Computed values

* TiNbMoAl (space group F-43m, No. 216): PBE heat of formation -0.24 eV atom⁻¹
* FeRuSi (space group P3m1, No. 156): r2SCAN+rVV10 heat of formation -0.44 eV atom⁻¹
* Pt4AlSi (space group P4/nmm): r²SCAN heat of formation -0.85 eV atom⁻¹
* Sr5Hg7Ti12O36 (space group P-1): r²SCAN heat of formation -2.66 eV atom⁻¹